Computed values

## Dy(0001) [P63/mmc]/Ga2O3(0001) [R-3c]
r2SCAN+rVV10 results
shortest interatomic distance across the interface: 2.30 Å
interface dipole potential: -0.06 eV